Computed values

Task: estimate the HSE06+SOC result for NbSe₂Br₂ (space group P1̄, No. 2).
Answer: intrinsic σ/τ along the most conductive axis at 900 K 0.00019 ×10¹⁸ per Ω m s, σ2/τ (undoped, 900 K) 0.00012 ×10¹⁸ per Ω m s and undoped electrical conductivity normalised by relaxation time τ (third principal axis, 900 K) 6.1e-05 ×10¹⁸ per Ω m s

Task: estimate the r²SCAN+SOC result for YB2C2 (space group P4/mbm) (remark: The undoped crystal's own electrons and holes change the coefficient by 10 μV/K or more up to 10²¹ per cm³ at 300 K, up to 10²¹ at 600 K and up to 10²¹ at 900 K, and the second set's often at heavier doping and lower temperature too. Those values, of which some even have their sign reversed, hang on the overlap, and on giving electrons and holes the same relaxation time. r2SCAN can close a real gap. HSE06 gives these bands no gap).
Answer: undoped electrical conductivity over relaxation time at 300 K 560 ×10¹⁸ per Ω m s, undoped electrical conductivity over relaxation time at 600 K 550 ×10¹⁸ per Ω m s and undoped electrical conductivity over relaxation time at 900 K 550 ×10¹⁸ per Ω m s

Q: What does r²SCAN+SOC give for BaCaMgP₂ (space group Cmc2₁, No. 36) (remark: The undoped crystal's own electrons and holes change the coefficient by 10 μV/K or more up to 10¹⁸ per cm³ at 900 K, and the second set's often at heavier doping and lower temperature too. Those values hang on the gap, and on giving electrons and holes the same relaxation time. r2SCAN usually makes a gap too narrow. HSE06 gives these bands a gap of 1.38 eV)?
A: The undoped electrical conductivity over relaxation time at 600 K is 0.00013 ×10¹⁸ per Ω m s and the undoped electrical conductivity over relaxation time at 900 K is 0.0075 ×10¹⁸ per Ω m s.

Task: estimate the r²SCAN+SOC result for NbSiSb (space group P4/nmm, No. 129) (remark: The undoped crystal's own electrons and holes change the coefficient by 10 μV/K or more up to 10²¹ per cm³ at 300 K, up to 10²¹ at 600 K and up to 10²¹ at 900 K, and the second set's often at heavier doping and lower temperature too. Those values, of which some even have their sign reversed, hang on the overlap, and on giving electrons and holes the same relaxation time. HSE06 gives these bands no gap).
Answer: ratio of a-axis electrical conductivity to relaxation time at 300 K without doping 100 ×10¹⁸ per Ω m s, ratio of a-axis electrical conductivity to relaxation time at 600 K without doping 100 ×10¹⁸ per Ω m s, ratio of a-axis electrical conductivity to relaxation time at 900 K without doping 110 ×10¹⁸ per Ω m s, relaxation-time-normalized electrical conductivity of the undoped crystal parallel to the c axis at 300 K 95 ×10¹⁸ per Ω m s, relaxation-time-normalized electrical conductivity of the undoped crystal parallel to the c axis at 600 K 96 ×10¹⁸ per Ω m s and relaxation-time-normalized electrical conductivity of the undoped crystal parallel to the c axis at 900 K 97 ×10¹⁸ per Ω m s

Q: What does HSE06+SOC give for LaAg₃Se₃ (space group R3̄, No. 148)?
A: The undoped electrical conductivity over relaxation time at 900 K is 9.2e-05 ×10¹⁸ per Ω m s.

Task: estimate the r²SCAN+SOC result for Pb₆S₅ (space group C2/m, No. 12) (remark: The undoped crystal's own electrons and holes change the coefficient by 10 μV/K or more up to 10²⁰ per cm³ at 300 K, up to 10²⁰ at 600 K and up to 10²¹ at 900 K, and the second set's often at heavier doping and lower temperature too. Those values, of which some even have their sign reversed, hang on the overlap, and on giving electrons and holes the same relaxation time. r2SCAN can close a real gap. HSE06 gives these bands no gap).
Answer: undoped electrical conductivity normalised by relaxation time τ (third principal axis, 300 K) 24 ×10¹⁸ per Ω m s, undoped electrical conductivity normalised by relaxation time τ (third principal axis, 600 K) 31 ×10¹⁸ per Ω m s and undoped electrical conductivity normalised by relaxation time τ (third principal axis, 900 K) 38 ×10¹⁸ per Ω m s

Task: estimate the HSE06+SOC result for Rh₆Sn₅B₂ (space group P6̄2m, No. 189).
Answer: undoped electrical conductivity over relaxation time at 300 K 260 ×10¹⁸ per Ω m s, undoped electrical conductivity over relaxation time at 600 K 270 ×10¹⁸ per Ω m s and undoped electrical conductivity over relaxation time at 900 K 270 ×10¹⁸ per Ω m s

Task: estimate the HSE06+SOC result for anti-NiAs-type rhodium monoboride.
Answer: undoped electrical conductivity over relaxation time at 300 K 500 ×10¹⁸ per Ω m s, undoped electrical conductivity over relaxation time at 600 K 500 ×10¹⁸ per Ω m s and undoped electrical conductivity over relaxation time at 900 K 500 ×10¹⁸ per Ω m s

Q: What does r²SCAN+SOC give for CuP₂ (copper diphosphide) (space group P2₁/c, No. 14) (remark: The undoped crystal's own electrons and holes change the coefficient by 10 μV/K or more up to 10¹⁸ per cm³ at 900 K, and the second set's often at heavier doping and lower temperature too. Those values hang on the gap, and on giving electrons and holes the same relaxation time. r2SCAN usually makes a gap too narrow. HSE06 gives these bands a gap of 1.52 eV)?
A: The undoped electrical conductivity over relaxation time at 600 K is 0.00093 ×10¹⁸ per Ω m s and the undoped electrical conductivity over relaxation time at 900 K is 0.042 ×10¹⁸ per Ω m s.

Task: estimate the r²SCAN+SOC result for PdIn₆Ga₂O₈ (space group Fm3̄m, No. 225) (remark: The undoped crystal's own electrons and holes change the coefficient by 10 μV/K or more up to 10¹⁸ per cm³ at 900 K, and the second set's often at heavier doping and lower temperature too. Those values hang on the gap, and on giving electrons and holes the same relaxation time. r2SCAN usually makes a gap too narrow. HSE06 gives these bands a gap of 1.86 eV; The holes are so heavy that they may hop rather than move in bands, which the calculation assumes).
Answer: undoped electrical conductivity over relaxation time at 900 K 0.0094 ×10¹⁸ per Ω m s

Task: estimate the r²SCAN+SOC result for monoclinic barium bismuthate (space group C2/m, No. 12) (remark: The undoped crystal's own electrons and holes change the coefficient by 10 μV/K or more up to 10¹⁸ per cm³ at 300 K, up to 10²⁰ at 600 K and up to 10²⁰ at 900 K, and the second set's often at heavier doping and lower temperature too. Those values, of which some even have their sign reversed, hang on the gap, and on giving electrons and holes the same relaxation time. r2SCAN usually makes a gap too narrow. HSE06 gives these bands a gap of 0.59 eV).
Answer: undoped electrical conductivity normalised by relaxation time τ (third principal axis, 300 K) 0.036 ×10¹⁸ per Ω m s, undoped electrical conductivity normalised by relaxation time τ (third principal axis, 600 K) 0.95 ×10¹⁸ per Ω m s and undoped electrical conductivity normalised by relaxation time τ (third principal axis, 900 K) 3.6 ×10¹⁸ per Ω m s

Q: What does r²SCAN+SOC give for Ag2GeP2 (space group I-42d) (remark: The undoped crystal's own electrons and holes change the coefficient by 10 μV/K or more up to 10¹⁹ per cm³ at 300 K, up to 10¹⁹ at 600 K and up to 10²⁰ at 900 K, and the second set's often at heavier doping and lower temperature too. Those values, of which some even have their sign reversed, hang on the overlap, and on giving electrons and holes the same relaxation time. r2SCAN can close a real gap. HSE06 gives these bands a gap of 0.19 eV)?
A: The undoped electrical conductivity over relaxation time at 300 K is 1.6 ×10¹⁸ per Ω m s, the undoped electrical conductivity over relaxation time at 600 K is 2.9 ×10¹⁸ per Ω m s and the undoped electrical conductivity over relaxation time at 900 K is 4.5 ×10¹⁸ per Ω m s.

Task: estimate the r²SCAN+SOC result for Ag₄HfTe₄ (space group I4̄2m, No. 121).
Answer: undoped electrical conductivity over relaxation time at 900 K 0.00017 ×10¹⁸ per Ω m s

Q: What does HSE06+SOC give for MgHg₂CdTe₄ (space group I4̄2m, No. 121)?
A: The undoped electrical conductivity over relaxation time at 600 K is 0.00082 ×10¹⁸ per Ω m s and the undoped electrical conductivity over relaxation time at 900 K is 0.023 ×10¹⁸ per Ω m s.

Task: estimate the r²SCAN+SOC result for Hf₂TiPd₄As₄ (space group Pm, No. 6) (remark: The undoped crystal's own electrons and holes change the coefficient by 10 μV/K or more up to 10²⁰ per cm³ at 300 K, up to 10²¹ at 600 K and up to 10²¹ at 900 K, and the second set's often at heavier doping and lower temperature too. Those values hang on the overlap, and on giving electrons and holes the same relaxation time. r2SCAN can close a real gap. HSE06 gives these bands no gap).
Answer: intrinsic σ/τ along the most conductive axis at 300 K 17 ×10¹⁸ per Ω m s, intrinsic σ/τ along the most conductive axis at 600 K 22 ×10¹⁸ per Ω m s, intrinsic σ/τ along the most conductive axis at 900 K 28 ×10¹⁸ per Ω m s, σ2/τ (undoped, 300 K) 10 ×10¹⁸ per Ω m s, σ2/τ (undoped, 600 K) 14 ×10¹⁸ per Ω m s and σ2/τ (undoped, 900 K) 17 ×10¹⁸ per Ω m s

Q: What does HSE06+SOC give for ZrS₂ (zirconium(IV) sulfide) (space group R3̄m, No. 166)?
A: The ratio of a-axis electrical conductivity to relaxation time at 900 K without doping is 0.00076 ×10¹⁸ per Ω m s and the relaxation-time-normalized electrical conductivity of the undoped crystal parallel to the c axis at 900 K is 0.00068 ×10¹⁸ per Ω m s.

Task: estimate the r²SCAN+SOC result for Hf₂N₂Se (space group P6₃/mmc, No. 194) (remark: The undoped crystal's own electrons and holes change the coefficient by 10 μV/K or more up to 10¹⁸ per cm³ at 900 K, and the second set's often at heavier doping and lower temperature too. Those values hang on the gap, and on giving electrons and holes the same relaxation time. r2SCAN usually makes a gap too narrow).
Answer: undoped electrical conductivity over relaxation time at 600 K 0.00063 ×10¹⁸ per Ω m s and undoped electrical conductivity over relaxation time at 900 K 0.023 ×10¹⁸ per Ω m s

Q: What does r²SCAN+SOC give for Ba4SrAu2O8 (space group I4/mmm)?
A: The ratio of a-axis electrical conductivity to relaxation time at 900 K without doping is 0.00055 ×10¹⁸ per Ω m s and the relaxation-time-normalized electrical conductivity of the undoped crystal parallel to the c axis at 900 K is 0.00013 ×10¹⁸ per Ω m s.

Task: estimate the r²SCAN+SOC result for CsCl-type ScRh (remark: The undoped crystal's own electrons and holes change the coefficient by 10 μV/K or more up to 10²¹ per cm³ at 300 K, up to 10²¹ at 600 K and up to 10²¹ at 900 K, and the second set's often at heavier doping and lower temperature too. Those values, of which some even have their sign reversed, hang on the overlap, and on giving electrons and holes the same relaxation time).
Answer: undoped electrical conductivity over relaxation time at 300 K 400 ×10¹⁸ per Ω m s, undoped electrical conductivity over relaxation time at 600 K 410 ×10¹⁸ per Ω m s and undoped electrical conductivity over relaxation time at 900 K 420 ×10¹⁸ per Ω m s

Task: estimate the r²SCAN+SOC result for CaMgIn₄S₈ (space group R3m, No. 160) (remark: The undoped crystal's own electrons and holes change the coefficient by 10 μV/K or more up to 10¹⁸ per cm³ at 900 K, and the second set's often at heavier doping and lower temperature too. Those values hang on the gap, and on giving electrons and holes the same relaxation time. r2SCAN usually makes a gap too narrow. HSE06 gives these bands a gap of 1.52 eV).
Answer: ratio of a-axis electrical conductivity to relaxation time at 600 K without doping 0.00020 ×10¹⁸ per Ω m s, ratio of a-axis electrical conductivity to relaxation time at 900 K without doping 0.014 ×10¹⁸ per Ω m s, relaxation-time-normalized electrical conductivity of the undoped crystal parallel to the c axis at 600 K 0.00022 ×10¹⁸ per Ω m s and relaxation-time-normalized electrical conductivity of the undoped crystal parallel to the c axis at 900 K 0.016 ×10¹⁸ per Ω m s

Q: What does HSE06+SOC give for ZrSnS₃ (space group Pnma, No. 62)?
A: The ratio of a-axis electrical conductivity to relaxation time at 900 K without doping is 0.00046 ×10¹⁸ per Ω m s, the conductivity-to-relaxation-time ratio (undoped, b direction, 900 K) is 0.0017 ×10¹⁸ per Ω m s and the relaxation-time-normalized electrical conductivity of the undoped crystal parallel to the c axis at 900 K is 0.00031 ×10¹⁸ per Ω m s.

Q: What does HSE06+SOC give for Cu2CdGeTe2Se2 (space group C2)?
A: The undoped electrical conductivity over relaxation time at 600 K is 0.0031 ×10¹⁸ per Ω m s and the undoped electrical conductivity over relaxation time at 900 K is 0.059 ×10¹⁸ per Ω m s.

Task: estimate the r²SCAN+SOC result for GaSiS₃ (space group P3̄1m, No. 162).
Answer: undoped electrical conductivity over relaxation time at 900 K 0.00066 ×10¹⁸ per Ω m s

Q: What does r²SCAN+SOC give for MgSb₂Se₄ (space group C2/m, No. 12) (remark: The undoped crystal's own electrons and holes change the coefficient by 10 μV/K or more up to 10¹⁸ per cm³ at 900 K, and the second set's often at heavier doping and lower temperature too. Those values hang on the gap, and on giving electrons and holes the same relaxation time. r2SCAN usually makes a gap too narrow. HSE06 gives these bands a gap of 1.21 eV)?
A: The intrinsic σ/τ along the most conductive axis at 600 K is 0.00083 ×10¹⁸ per Ω m s, the intrinsic σ/τ along the most conductive axis at 900 K is 0.031 ×10¹⁸ per Ω m s, the σ2/τ (undoped, 600 K) is 0.00065 ×10¹⁸ per Ω m s, the σ2/τ (undoped, 900 K) is 0.022 ×10¹⁸ per Ω m s, the undoped electrical conductivity normalised by relaxation time τ (third principal axis, 600 K) is 0.00031 ×10¹⁸ per Ω m s and the undoped electrical conductivity normalised by relaxation time τ (third principal axis, 900 K) is 0.010 ×10¹⁸ per Ω m s.

Task: estimate the r²SCAN+SOC result for SrRh₂Ga₂ (space group Fddd, No. 70) (remark: The undoped crystal's own electrons and holes change the coefficient by 10 μV/K or more up to 10¹⁹ per cm³ at 300 K, up to 10²⁰ at 600 K and up to 10²¹ at 900 K, and the second set's often at heavier doping and lower temperature too. Those values, of which some even have their sign reversed, hang on the gap, and on giving electrons and holes the same relaxation time. HSE06 gives these bands a gap of 0.05 eV).
Answer: ratio of a-axis electrical conductivity to relaxation time at 300 K without doping 0.99 ×10¹⁸ per Ω m s, ratio of a-axis electrical conductivity to relaxation time at 600 K without doping 7.1 ×10¹⁸ per Ω m s, ratio of a-axis electrical conductivity to relaxation time at 900 K without doping 18 ×10¹⁸ per Ω m s, conductivity-to-relaxation-time ratio (undoped, b direction, 300 K) 2.4 ×10¹⁸ per Ω m s, conductivity-to-relaxation-time ratio (undoped, b direction, 600 K) 8.7 ×10¹⁸ per Ω m s and conductivity-to-relaxation-time ratio (undoped, b direction, 900 K) 19 ×10¹⁸ per Ω m s

Q: What does HSE06+SOC give for LaSiP₃ (space group P2₁/c, No. 14)?
A: The intrinsic σ/τ along the most conductive axis at 900 K is 0.0061 ×10¹⁸ per Ω m s, the σ2/τ (undoped, 900 K) is 0.0060 ×10¹⁸ per Ω m s and the undoped electrical conductivity normalised by relaxation time τ (third principal axis, 900 K) is 0.0017 ×10¹⁸ per Ω m s.

Task: estimate the HSE06+SOC result for Ta₂NiS₅ (tantalum nickel sulfide) (space group Cmcm, No. 63).
Answer: ratio of a-axis electrical conductivity to relaxation time at 300 K without doping 0.0018 ×10¹⁸ per Ω m s, ratio of a-axis electrical conductivity to relaxation time at 600 K without doping 0.41 ×10¹⁸ per Ω m s, ratio of a-axis electrical conductivity to relaxation time at 900 K without doping 2.8 ×10¹⁸ per Ω m s and conductivity-to-relaxation-time ratio (undoped, b direction, 300 K) 3.8e-05 ×10¹⁸ per Ω m s

Task: estimate the HSE06+SOC result for BeSiAsP (space group Cc, No. 9).
Answer: undoped electrical conductivity over relaxation time at 900 K 0.00036 ×10¹⁸ per Ω m s

Q: What does r²SCAN+SOC give for ThSe2 (space group Pnma) (remark: The undoped crystal's own electrons and holes change the coefficient by 10 μV/K or more up to 10¹⁸ per cm³ at 900 K, and the second set's often at heavier doping and lower temperature too. Those values hang on the gap, and on giving electrons and holes the same relaxation time. r2SCAN usually makes a gap too narrow. HSE06 gives these bands a gap of 1.03 eV)?
A: The ratio of a-axis electrical conductivity to relaxation time at 600 K without doping is 0.0016 ×10¹⁸ per Ω m s, the ratio of a-axis electrical conductivity to relaxation time at 900 K without doping is 0.042 ×10¹⁸ per Ω m s, the conductivity-to-relaxation-time ratio (undoped, b direction, 600 K) is 0.0014 ×10¹⁸ per Ω m s, the conductivity-to-relaxation-time ratio (undoped, b direction, 900 K) is 0.039 ×10¹⁸ per Ω m s, the relaxation-time-normalized electrical conductivity of the undoped crystal parallel to the c axis at 600 K is 0.0019 ×10¹⁸ per Ω m s and the relaxation-time-normalized electrical conductivity of the undoped crystal parallel to the c axis at 900 K is 0.046 ×10¹⁸ per Ω m s.

Task: estimate the r²SCAN+SOC result for BaScS₂F (space group P4/mmm, No. 123).
Answer: ratio of a-axis electrical conductivity to relaxation time at 900 K without doping 0.00033 ×10¹⁸ per Ω m s and relaxation-time-normalized electrical conductivity of the undoped crystal parallel to the c axis at 900 K 3.2e-05 ×10¹⁸ per Ω m s

Task: estimate the r²SCAN+SOC result for RbSc₅Te₈ (space group C2/m, No. 12) (remark: The undoped crystal's own electrons and holes change the coefficient by 10 μV/K or more up to 10¹⁹ per cm³ at 600 K and up to 10¹⁹ at 900 K, and the second set's often at heavier doping and lower temperature too. Those values hang on the gap, and on giving electrons and holes the same relaxation time. r2SCAN usually makes a gap too narrow. HSE06 gives these bands a gap of 0.71 eV).
Answer: undoped electrical conductivity over relaxation time at 300 K 0.0019 ×10¹⁸ per Ω m s, undoped electrical conductivity over relaxation time at 600 K 0.18 ×10¹⁸ per Ω m s and undoped electrical conductivity over relaxation time at 900 K 0.99 ×10¹⁸ per Ω m s

Q: What does r²SCAN+SOC give for SrCaZnN₂ (space group I4mm, No. 107) (remark: The undoped crystal's own electrons and holes change the coefficient by 10 μV/K or more up to 10¹⁸ per cm³ at 900 K, and the second set's often at heavier doping and lower temperature too. Those values hang on the gap, and on giving electrons and holes the same relaxation time. r2SCAN usually makes a gap too narrow. HSE06 gives these bands a gap of 1.68 eV)?
A: The ratio of a-axis electrical conductivity to relaxation time at 600 K without doping is 0.00024 ×10¹⁸ per Ω m s, the ratio of a-axis electrical conductivity to relaxation time at 900 K without doping is 0.019 ×10¹⁸ per Ω m s, the relaxation-time-normalized electrical conductivity of the undoped crystal parallel to the c axis at 600 K is 6.6e-05 ×10¹⁸ per Ω m s and the relaxation-time-normalized electrical conductivity of the undoped crystal parallel to the c axis at 900 K is 0.0062 ×10¹⁸ per Ω m s.